Calculated properties

## AgCd2AlTe4 (I-42m), electrons
HSE06 + SOC results
thermoelectric power at 900 K and a carrier density of 1e+18 cm⁻³: -377 uV/K
thermoelectric power at 900 K and a carrier density of 1e+19 cm⁻³: -192 uV/K
thermoelectric power at 900 K and a carrier density of 1e+20 cm⁻³: -77 uV/K

## laurionite-type Pb(OH)I, holes
r²SCAN + SOC results
thermoelectric power at 900 K and a carrier density of 1e+18 cm⁻³: 788 uV/K
thermoelectric power at 900 K and a carrier density of 1e+19 cm⁻³: 590 uV/K
thermoelectric power at 900 K and a carrier density of 1e+20 cm⁻³: 393 uV/K
thermoelectric power at 900 K and a carrier density of 1e+21 cm⁻³: 208 uV/K

## double perovskite Ba₂MgTeO₆, holes
HSE06 + SOC results
thermoelectric power at 900 K and a carrier density of 1e+18 cm⁻³: 847 uV/K
thermoelectric power at 900 K and a carrier density of 1e+19 cm⁻³: 649 uV/K
thermoelectric power at 900 K and a carrier density of 1e+20 cm⁻³: 451 uV/K
thermoelectric power at 900 K and a carrier density of 1e+21 cm⁻³: 253 uV/K

## NaCuZrS₃ (Cmcm), holes
HSE06 + SOC results
thermoelectric power at 900 K and a carrier density of 1e+18 cm⁻³: 657 uV/K
thermoelectric power at 900 K and a carrier density of 1e+19 cm⁻³: 461 uV/K
thermoelectric power at 900 K and a carrier density of 1e+20 cm⁻³: 266 uV/K
thermoelectric power at 900 K and a carrier density of 1e+21 cm⁻³: 104 uV/K

## BaSn (Cmcm), holes
r²SCAN + SOC results
remark: The undoped crystal's own electrons and holes change the coefficient by 10 μV/K or more up to 10²⁰ per cm³ at 300 K, up to 10²⁰ at 600 K and up to 10²¹ at 900 K, and the second set's often at heavier doping and lower temperature too. Those values, of which some even have their sign reversed, hang on the overlap, and on giving electrons and holes the same relaxation time. r2SCAN can close a real gap. HSE06 gives these bands no gap
thermoelectric power at 900 K and a carrier density of 1e+18 cm⁻³: -16 uV/K
thermoelectric power at 900 K and a carrier density of 1e+19 cm⁻³: -15 uV/K
thermoelectric power at 900 K and a carrier density of 1e+20 cm⁻³: -12 uV/K
thermoelectric power at 900 K and a carrier density of 1e+21 cm⁻³: 8 uV/K

## TlH2PO4 (P21/c), electrons
HSE06 + SOC results
thermoelectric power at 900 K and a carrier density of 1e+18 cm⁻³: -687 uV/K
thermoelectric power at 900 K and a carrier density of 1e+19 cm⁻³: -488 uV/K
thermoelectric power at 900 K and a carrier density of 1e+20 cm⁻³: -291 uV/K
thermoelectric power at 900 K and a carrier density of 1e+21 cm⁻³: -109 uV/K

## ordered Mg₀.₅Zn₀.₅Se (R3m), holes
HSE06 + SOC results
thermoelectric power at 900 K and a carrier density of 1e+18 cm⁻³: 702 uV/K
thermoelectric power at 900 K and a carrier density of 1e+19 cm⁻³: 504 uV/K
thermoelectric power at 900 K and a carrier density of 1e+20 cm⁻³: 311 uV/K
thermoelectric power at 900 K and a carrier density of 1e+21 cm⁻³: 144 uV/K

## CsCl-type RuSi, electrons
HSE06 + SOC results
thermoelectric power at 900 K and a carrier density of 1e+18 cm⁻³: -14 uV/K
thermoelectric power at 900 K and a carrier density of 1e+19 cm⁻³: -14 uV/K
thermoelectric power at 900 K and a carrier density of 1e+20 cm⁻³: -14 uV/K
thermoelectric power at 900 K and a carrier density of 1e+21 cm⁻³: -8 uV/K

## Na5H7Se4O18 (P-1), holes
r²SCAN + SOC results
remark: The holes are so heavy that they may hop rather than move in bands, which the calculation assumes
thermoelectric power at 900 K and a carrier density of 1e+18 cm⁻³: 814 uV/K
thermoelectric power at 900 K and a carrier density of 1e+19 cm⁻³: 616 uV/K
thermoelectric power at 900 K and a carrier density of 1e+20 cm⁻³: 417 uV/K
thermoelectric power at 900 K and a carrier density of 1e+21 cm⁻³: 214 uV/K

## hexagonal RhB, electrons
r²SCAN + SOC results
remark: The undoped crystal's own electrons and holes change the coefficient by 10 μV/K or more up to 10²¹ per cm³ at 300 K, up to 10²¹ at 600 K and up to 10²¹ at 900 K, and the second set's often at heavier doping and lower temperature too. Those values hang on the overlap, and on giving electrons and holes the same relaxation time. r2SCAN can close a real gap. HSE06 gives these bands no gap
thermoelectric power at 900 K and a carrier density of 1e+18 cm⁻³: 0 uV/K
thermoelectric power at 900 K and a carrier density of 1e+19 cm⁻³: 0 uV/K
thermoelectric power at 900 K and a carrier density of 1e+20 cm⁻³: 0 uV/K
thermoelectric power at 900 K and a carrier density of 1e+21 cm⁻³: 0 uV/K

## benitoite-type KMgP₃O₉, holes
r²SCAN + SOC results
thermoelectric power at 900 K and a carrier density of 1e+18 cm⁻³: 795 uV/K
thermoelectric power at 900 K and a carrier density of 1e+19 cm⁻³: 597 uV/K
thermoelectric power at 900 K and a carrier density of 1e+20 cm⁻³: 398 uV/K
thermoelectric power at 900 K and a carrier density of 1e+21 cm⁻³: 200 uV/K

## KPrO₂ (R3̄m), holes
r²SCAN + SOC results
thermoelectric power at 900 K and a carrier density of 1e+18 cm⁻³: 927 uV/K
thermoelectric power at 900 K and a carrier density of 1e+19 cm⁻³: 729 uV/K
thermoelectric power at 900 K and a carrier density of 1e+20 cm⁻³: 531 uV/K
thermoelectric power at 900 K and a carrier density of 1e+21 cm⁻³: 334 uV/K